Calculated properties

Compound, Symmetry, Case, Method, Remark, Result
rhombohedral NaHoSe₂, "R3̄m, no. 166", "(0001) facet, a half-occupied layer of Na termination above Se, from the bulk band edges", HSE06, 4f levels left out, surface electron affinity 0.89 eV
orthorhombic CaRuO₄, "Pbcn, no. 60", "(001) facet, O termination above O, from the bulk band edges", r2SCAN, -, surface electron affinity 5.49 eV
monoclinic Sr₂AlGeP, "P2₁/m, no. 11", "(100) facet, SrP termination above Sr, from the bulk band edges", r2SCAN+rVV10, -, surface electron affinity 2.67 eV
orthorhombic C₂H₁₂N₆O₆S₂Zn, "Fdd2, no. 43", "(100) facet, H termination above N (out of NO), 2 H (out of H₃N), CNS (out of CNSO), O (out of CNSO), O, H, HN (out of H₃N), O (out of NO), H, ZnH₂ and NO, from the bulk band edges", HSE06, -, surface electron affinity 0.38 eV
rhombohedral Hf₃TiSe₈, "R3̄m, no. 166", "2D form, 1 monolayer", LDA, -, surface electron affinity 5.49 eV
Ba3GeO, Pnma, "(001) surface, 11.2 Å film", HISS, -, surface electron affinity 1.48 eV
rhombohedral K2Sn2O3, R-3m, "(01-12) surface, ending in Sn2O2 over K2O, from the bulk band edges", HSE06, -, surface electron affinity 1.94 eV
trigonal KCdZn₂(BO₃)₂F, "P3̄1c, no. 163", "(112̄0) facet, O termination above O, from the bulk band edges", r2SCAN, -, surface electron affinity 3.44 eV
CrSCl, -, "sheet, two layers, parallel, Cl over Cr", LDA, doubtful, electron affinity 5.69 eV
monoclinic MgSnAsP, "Cc, no. 9", "(110) facet, a half-occupied layer of As termination above Mg, from the bulk band edges", HSE06, -, surface electron affinity 3.44 eV
Ag3InGa2Se6, I-4, "(105) surface, ending in Se over Ga and Se, from the bulk band edges", HSE06, -, surface electron affinity 4.76 eV
hexagonal Sr₆GaN₅, "P6₃/mcm, no. 193", "(101̄2) facet, Sr termination above N, from the bulk band edges", r2SCAN, -, surface electron affinity 1.70 eV
monoclinic CuCrP₂Se₆, "C2, no. 5", "(001) facet, 3 Se termination above P, from the bulk band edges", r2SCAN+rVV10, -, surface electron affinity 4.48 eV
CuMg2O3, C2/m, "(201) surface, ending in O over CuMg2O, from the bulk band edges", HSE06, -, surface electron affinity 2.29 eV
monoclinic AgAs₂, "P2₁/c, no. 14", "(001) facet, film thickness 15.4 Å", r2SCAN+D3(BJ), -, surface electron affinity 4.79 eV
monoclinic AgGeSiP₃, "Cm, no. 8", "(010) facet, film thickness 7.5 Å", PBEsol+D3(BJ), -, surface electron affinity 5.04 eV